First-principles data

With r2SCAN+rVV10, we obtain for monolayer MoₓW₁₋ₓS₂ (x = 0.25) stacked on monolayer ZrSSe an interface binding energy of 15.86 meV Å⁻², an interlayer distance of 3.374 Å and an interface dipole energy of -0.058 eV.
Calculations on monolayer GaTe stacked on monolayer HgI₂ with r2SCAN+rVV10 yield an interface binding energy of 9.35 meV Å⁻², an interlayer distance of 3.811 Å and an interface dipole energy of -0.078 eV.
With r2SCAN+rVV10, we obtain for monolayer MoₓW₁₋ₓS₂ (x = 0.5) stacked on monolayer MoTe₂ an interface binding energy of 17.48 meV Å⁻², an interlayer distance of 3.646 Å and an interface dipole energy of 0.091 eV.
Calculations on monolayer GaSe stacked on monolayer PbFI with r2SCAN+rVV10 yield an interface binding energy of 10.53 meV Å⁻², an interlayer distance of 3.786 Å and an interface dipole energy of 0.096 eV.
Calculations on monolayer MoₓW₁₋ₓTe₂ (x = 0.75) stacked on monolayer MoTeSe with r2SCAN+rVV10 yield an interface binding energy of 17.46 meV Å⁻², an interlayer distance of 3.679 Å and an interface dipole energy of -0.112 eV.
With r2SCAN+rVV10, we obtain for monolayer CdI₂ stacked on monolayer PtTeS an interface binding energy of 11.8 meV Å⁻², an interlayer distance of 3.52 Å and an interface dipole energy of -0.213 eV.
Calculations on monolayer SnSe stacked on monolayer In2Se3-tet with r2SCAN+rVV10 yield an interface binding energy of 16.4 meV Å⁻², an interlayer distance of 3.38 Å and an interface dipole energy of 0.0387 eV.
Calculations on monolayer PtS₂ stacked on monolayer HfSSe with r2SCAN+rVV10 yield an interface binding energy of 14.34 meV Å⁻², an interlayer distance of 3.416 Å and an interface dipole energy of 0.007 eV.
Calculations on monolayer LaOI stacked on monolayer SiH with r2SCAN+rVV10 yield an interface binding energy of 7.23 meV Å⁻², an interlayer distance of 2.91 Å and an interface dipole energy of -0.0257 eV.
Calculations on monolayer CdI₂ stacked on monolayer MoS₂ with r2SCAN+rVV10 yield an interface binding energy of 12.91 meV Å⁻², an interlayer distance of 3.608 Å and an interface dipole energy of -0.101 eV.
With r2SCAN+rVV10, we obtain for monolayer WSeS stacked on monolayer MoₓW₁₋ₓSe₂ (x = 0.75) an interface binding energy of 17.5 meV Å⁻², an interlayer distance of 3.47 Å and an interface dipole energy of 0.0243 eV.
With r2SCAN+rVV10, we obtain for monolayer MgAl₂Se₄ stacked on monolayer SnS₂ (remark: unreliable, as it has next to no gap) an interface binding energy of 11.91 meV Å⁻² and an interlayer distance of 3.54 Å.
With r2SCAN+rVV10, we obtain for monolayer WSeTe stacked on monolayer PtTeSe (remark: unreliable, as it has next to no gap) an interface binding energy of 16.7 meV Å⁻², an interlayer distance of 3.66 Å and an interface dipole energy of -0.309 eV.
With r2SCAN+rVV10, we obtain for monolayer HfSSe stacked on monolayer MoₓW₁₋ₓTe₂ (x = 0.75) an interface binding energy of 15.69 meV Å⁻², an interlayer distance of 3.666 Å and an interface dipole energy of 0.138 eV.
With r2SCAN+rVV10, we obtain for monolayer GeSe stacked on monolayer phosphorene an interface binding energy of 20.9 meV Å⁻², an interlayer distance of 3.34 Å and an interface dipole energy of -0.0465 eV.
With r2SCAN+rVV10, we obtain for MoSe2 on In2Se3-oct an interface binding energy of 15.41 meV Å⁻², an interlayer distance of 3.461 Å and an interface dipole energy of -0.175 eV.
With r2SCAN+rVV10, we obtain for monolayer SiH stacked on monolayer Cu₂WS₄ an interface binding energy of 7.81 meV Å⁻², an interlayer distance of 2.601 Å and an interface dipole energy of -0.003 eV.
Calculations on monolayer PtSeS stacked on monolayer MoTeS with r2SCAN+rVV10 yield an interface binding energy of 16.25 meV Å⁻², an interlayer distance of 3.29 Å and an interface dipole energy of -0.022 eV.
Calculations on YOBr on MoS2 with r2SCAN+rVV10 yield an interface binding energy of 13.4 meV Å⁻², an interlayer distance of 3.47 Å and an interface dipole energy of -0.0925 eV.
Calculations on monolayer PbI₂ stacked on monolayer ZrNI with r2SCAN+rVV10 yield an interface binding energy of 10.94 meV Å⁻² and an interlayer distance of 3.802 Å.
Calculations on monolayer YOBr stacked on monolayer Bi₂Se₃ with r2SCAN+rVV10 yield an interface binding energy of 11.4 meV Å⁻², an interlayer distance of 3.47 Å and an interface dipole energy of -0.0765 eV.
Calculations on MoSeS on MoSSe with r2SCAN+rVV10 yield an interface binding energy of 17.6 meV Å⁻², an interlayer distance of 3.49 Å and an interface dipole energy of 0.0711 eV.
With r2SCAN+rVV10, we obtain for monolayer PtSe₂ stacked on monolayer MoTe₂ an interface binding energy of 16.06 meV Å⁻², an interlayer distance of 3.653 Å and an interface dipole energy of 0.167 eV.
Calculations on monolayer PtSe₂ stacked on monolayer WSi₂N₄ with r2SCAN+rVV10 yield an interface binding energy of 16.9 meV Å⁻², an interlayer distance of 3.42 Å and an interface dipole energy of 0.171 eV.
With r2SCAN+rVV10, we obtain for monolayer PbI₂ stacked on monolayer HfNCl an interface binding energy of 9.81 meV Å⁻², an interlayer distance of 3.52 Å and an interface dipole energy of 0.039 eV.
Calculations on monolayer PtTeSe stacked on monolayer PtSe₂ with r2SCAN+rVV10 yield an interface binding energy of 15.49 meV Å⁻², an interlayer distance of 3.33 Å and an interface dipole energy of 0.108 eV.
With r2SCAN+rVV10, we obtain for monolayer Bi₂Te₂Se stacked on monolayer GaSe an interface binding energy of 12.6 meV Å⁻², an interlayer distance of 3.75 Å and an interface dipole energy of 0.0386 eV.
Calculations on monolayer MoTeS stacked on monolayer HgI₂ with r2SCAN+rVV10 yield an interface binding energy of 11.71 meV Å⁻², an interlayer distance of 3.449 Å and an interface dipole energy of 0.05 eV.
Calculations on monolayer Sb₂Te₂Se stacked on monolayer BiI₃ with r2SCAN+rVV10 yield an interface binding energy of 11.19 meV Å⁻², an interlayer distance of 3.728 Å and an interface dipole energy of 0.008 eV.